Computed values

CaIn2S4 in Cccm, holes by HSE06 with spin–orbit coupling -> highest power factor over relaxation time (300 K) 14 ×10¹⁰ W/(m K² s), highest power factor over relaxation time (600 K) 29 ×10¹⁰ W/(m K² s), highest power factor over relaxation time (900 K) 44 ×10¹⁰ W/(m K² s)
monoclinic Cu2P7 in C2/m, electron transport by HSE06 with spin–orbit coupling -> highest power factor over relaxation time (with a coefficient of at least 100 microvolt per K, 300 K) 6.6 ×10¹⁰ W/(m K² s)
CoGa3 in P42/mnm, electrons by r2SCAN with spin–orbit coupling (remark: The undoped crystal's own electrons and holes change the coefficient by 10 μV/K or more up to 10²¹ per cm³ at 300 K, up to 10²¹ at 600 K and up to 10²¹ at 900 K, and the second set's often at heavier doping and lower temperature too. Those values hang on the overlap, and on giving electrons and holes the same relaxation time) -> highest power factor over relaxation time (300 K) 0.59 ×10¹⁰ W/(m K² s), highest power factor over relaxation time (600 K) 4.4 ×10¹⁰ W/(m K² s), highest power factor over relaxation time (900 K) 16 ×10¹⁰ W/(m K² s)
yavapaiite-type BaTi(PO4)2, electron transport by HSE06 with spin–orbit coupling -> highest power factor over relaxation time (300 K) 17 ×10¹⁰ W/(m K² s), highest power factor over relaxation time (600 K) 21 ×10¹⁰ W/(m K² s), highest power factor over relaxation time (900 K) 22 ×10¹⁰ W/(m K² s)
tetragonal CuGaSnSe4 in I-4, electron transport by r2SCAN with spin–orbit coupling (remark: The undoped crystal's own electrons and holes change the coefficient by 10 μV/K or more up to 10¹⁸ per cm³ at 900 K, and the second set's often at heavier doping and lower temperature too. Those values hang on the gap, and on giving electrons and holes the same relaxation time. r2SCAN usually makes a gap too narrow. HSE06 gives these bands a gap of 1.31 eV) -> highest power factor over relaxation time (300 K) 5.5 ×10¹⁰ W/(m K² s), highest power factor over relaxation time (600 K) 18 ×10¹⁰ W/(m K² s), highest power factor over relaxation time (900 K) 33 ×10¹⁰ W/(m K² s)
chalcopyrite BeSnP2, electron transport by r2SCAN with spin–orbit coupling -> highest power factor over relaxation time (300 K) 8.5 ×10¹⁰ W/(m K² s), highest power factor over relaxation time (600 K) 33 ×10¹⁰ W/(m K² s), highest power factor over relaxation time (900 K) 71 ×10¹⁰ W/(m K² s)
cubic thallium tantalum selenide (Tl3TaSe4) in I-43m, electron transport by r2SCAN with spin–orbit coupling -> highest power factor over relaxation time (with a coefficient of at least 100 microvolt per K, 300 K) 5.4 ×10¹⁰ W/(m K² s)
orthorhombic thallium(I) dihydrogen phosphite (TlH2PO3) in Pna2_1, electron transport by HSE06 with spin–orbit coupling -> highest power factor over relaxation time (300 K) 4.3 ×10¹⁰ W/(m K² s), highest power factor over relaxation time (600 K) 12 ×10¹⁰ W/(m K² s), highest power factor over relaxation time (900 K) 19 ×10¹⁰ W/(m K² s)
LaBiOS2 in P4/nmm, holes by r2SCAN with spin–orbit coupling (remark: The undoped crystal's own electrons and holes change the coefficient by 10 μV/K or more up to 10¹⁸ per cm³ at 600 K and up to 10¹⁹ at 900 K, and the second set's often at heavier doping and lower temperature too. Those values, of which some even have their sign reversed, hang on the gap, and on giving electrons and holes the same relaxation time. r2SCAN usually makes a gap too narrow. HSE06 gives these bands a gap of 0.68 eV) -> highest power factor over relaxation time (300 K) 12 ×10¹⁰ W/(m K² s), highest power factor over relaxation time (600 K) 22 ×10¹⁰ W/(m K² s), highest power factor over relaxation time (900 K) 34 ×10¹⁰ W/(m K² s)
rhombohedral ScWN3 in R3c, electron transport by r2SCAN with spin–orbit coupling -> highest power factor over relaxation time (300 K) 12 ×10¹⁰ W/(m K² s), highest power factor over relaxation time (600 K) 36 ×10¹⁰ W/(m K² s), highest power factor over relaxation time (900 K) 66 ×10¹⁰ W/(m K² s)
orthorhombic CaSn2O4 in Imma, electron transport by HSE06 with spin–orbit coupling -> highest power factor over relaxation time (with a coefficient of at least 100 microvolt per K, 300 K) 11 ×10¹⁰ W/(m K² s)
HoPdBi in F-43m, holes by r2SCAN with spin–orbit coupling (remark: The undoped crystal's own electrons and holes change the coefficient by 10 μV/K or more up to 10¹⁹ per cm³ at 300 K, up to 10²⁰ at 600 K and up to 10²⁰ at 900 K, and the second set's often at heavier doping and lower temperature too. Those values, of which some even have their sign reversed, hang on the gap, and on giving electrons and holes the same relaxation time. In the DFT code and without spin-orbit coupling, HSE06 gives these bands a gap of 0.15 eV) -> highest power factor over relaxation time (with a coefficient of at least 100 microvolt per K, 300 K) 3.0 ×10¹⁰ W/(m K² s), highest power factor over relaxation time (with a coefficient of at least 100 microvolt per K, 600 K) 9.2 ×10¹⁰ W/(m K² s), highest power factor over relaxation time (with a coefficient of at least 100 microvolt per K, 900 K) 16 ×10¹⁰ W/(m K² s)
monoclinic CdC4N2H4Cl2 in C2/m, electron transport by r2SCAN with spin–orbit coupling -> highest power factor over relaxation time (300 K) 5.1 ×10¹⁰ W/(m K² s), highest power factor over relaxation time (600 K) 9.6 ×10¹⁰ W/(m K² s), highest power factor over relaxation time (900 K) 11 ×10¹⁰ W/(m K² s)
monoclinic Zn2Sn2As3N in C2, electron transport by HSE06 with spin–orbit coupling -> highest power factor over relaxation time (with a coefficient of at least 100 microvolt per K, 600 K) 2.4 ×10¹⁰ W/(m K² s), highest power factor over relaxation time (with a coefficient of at least 100 microvolt per K, 900 K) 5.5 ×10¹⁰ W/(m K² s)
monoclinic Lu2MoO6 in C2/c, electron transport by HSE06 with spin–orbit coupling (remark: The electrons are so heavy that they may hop rather than move in bands, which the calculation assumes) -> highest power factor over relaxation time (300 K) 3.2 ×10¹⁰ W/(m K² s), highest power factor over relaxation time (600 K) 3.1 ×10¹⁰ W/(m K² s), highest power factor over relaxation time (900 K) 3.1 ×10¹⁰ W/(m K² s)
PbZr3O7 in P21/m, holes by r2SCAN with spin–orbit coupling -> highest power factor over relaxation time (300 K) 9.4 ×10¹⁰ W/(m K² s), highest power factor over relaxation time (600 K) 15 ×10¹⁰ W/(m K² s), highest power factor over relaxation time (900 K) 16 ×10¹⁰ W/(m K² s)
tetragonal ordered Ba0.5Sr0.5CuSF in P4mm, electron transport by r2SCAN with spin–orbit coupling -> highest power factor over relaxation time (300 K) 7.0 ×10¹⁰ W/(m K² s), highest power factor over relaxation time (600 K) 17 ×10¹⁰ W/(m K² s), highest power factor over relaxation time (900 K) 27 ×10¹⁰ W/(m K² s)
GaAlO3 in Pna21, electrons by HSE06 with spin–orbit coupling -> highest power factor over relaxation time (600 K) 6.7 ×10¹⁰ W/(m K² s), highest power factor over relaxation time (900 K) 12 ×10¹⁰ W/(m K² s)
rhombohedral Bi6WO12 in R-3, electron transport by r2SCAN with spin–orbit coupling -> highest power factor over relaxation time (with a coefficient of at least 100 microvolt per K, 300 K) 4.3 ×10¹⁰ W/(m K² s)
trigonal ordered Ba1.5Sr0.5SnO3 in P-3m1, electron transport by r2SCAN with spin–orbit coupling -> highest power factor over relaxation time (300 K) 9.7 ×10¹⁰ W/(m K² s), highest power factor over relaxation time (600 K) 32 ×10¹⁰ W/(m K² s), highest power factor over relaxation time (900 K) 51 ×10¹⁰ W/(m K² s)
orthorhombic silver metagermanate (Ag2GeO3) in P2_12_12_1, electron transport by r2SCAN with spin–orbit coupling (remark: The undoped crystal's own electrons and holes change the coefficient by 10 μV/K or more up to 10¹⁸ per cm³ at 600 K and up to 10¹⁹ at 900 K, and the second set's often at heavier doping and lower temperature too. Those values hang on the gap, and on giving electrons and holes the same relaxation time. r2SCAN usually makes a gap too narrow. HSE06 gives these bands a gap of 1.29 eV) -> highest power factor over relaxation time (600 K) 9.0 ×10¹⁰ W/(m K² s), highest power factor over relaxation time (900 K) 15 ×10¹⁰ W/(m K² s)
CuAu-ordered copper indium ditelluride, electron transport by HSE06 with spin–orbit coupling -> highest power factor over relaxation time (300 K) 4.3 ×10¹⁰ W/(m K² s), highest power factor over relaxation time (600 K) 12 ×10¹⁰ W/(m K² s), highest power factor over relaxation time (900 K) 26 ×10¹⁰ W/(m K² s)
c-boron monoarsenide, holes in the valence band by HSE06 with spin–orbit coupling -> highest power factor over relaxation time (with a coefficient of at least 100 microvolt per K, 300 K) 7.1 ×10¹⁰ W/(m K² s), highest power factor over relaxation time (with a coefficient of at least 100 microvolt per K, 600 K) 29 ×10¹⁰ W/(m K² s)
TaIrSi in Pnma, electrons by HSE06 with spin–orbit coupling -> highest power factor over relaxation time (300 K) 0.27 ×10¹⁰ W/(m K² s), highest power factor over relaxation time (600 K) 0.98 ×10¹⁰ W/(m K² s), highest power factor over relaxation time (900 K) 1.7 ×10¹⁰ W/(m K² s)